According to r2SCAN, HILi₂O (space group Pnma) has a centroid of the Li-projected phonon DOS of 367 1/cm, a centroid of the O-projected phonon DOS of 373 1/cm, a centroid of the H-projected phonon DOS of 1626 1/cm and a centroid of the I-projected phonon DOS of 58 1/cm.
According to N12-SX, As4S3O (space group P1) (-1.5% biaxial strain in the (001) plane) has a computed minimum direct energy gap of 1.562 eV.
At the r2SCAN level, Al₂MnS₃Se (space group P1) shows a mean local plus induced spin moment per Mn atom of 5 Bohr magnetons.
At the r2SCAN level, Ba4ZrRu3O12 (space group R-3m) shows a 5p-projected electron count per Ba site in the occupied bands of 5.9, an occupied Ba 5p band center relative to the valence band maximum of -12.27 eV, a 4d-projected electron count per Zr site in the occupied bands of 1.9, an occupied Zr 4d band center relative to the valence band maximum of -4.50 eV, a 4d-projected electron count per Ru site in the occupied bands of 5.9 and an occupied Ru 4d band center relative to the valence band maximum of -3.76 eV.
At the r2SCAN level, As₂HfP₂Ti₃ (space group P3m1) shows an elastic tensor component C11 of 223 GPa, an elastic tensor component C12 of 82.6 GPa, an elastic tensor component C13 of 95.6 GPa, an elastic tensor component C33 of 247 GPa, an elastic tensor component C44 of 131 GPa and an elastic tensor component C14 of -3.8 GPa.
At the r2SCAN level, Ni₃Pd₂V (space group Cmmm) shows a ρλ along the worst axis of 16.0 ×10⁻¹⁶ Ω m² and a degree of spin polarization of the current of 2 %.
At the r2SCAN level, Al₃GaMg₂O₈ (space group Cm) shows a lowest optical-branch frequency at the BZ center (negative for an imaginary mode) of 94.72 1/cm, an orientationally averaged electronic relative permittivity εr,∞ of 3.252 and an orientationally averaged refractive index in the long-wavelength limit of 1.803.
At the r2SCAN+U+rVV10 level, MnInO(AsO4) (space group C2/c) shows a theoretical density of 5.19 g/cm³ and a signed distance to the hull of all other phases (positive above) of 24 meV atom⁻¹.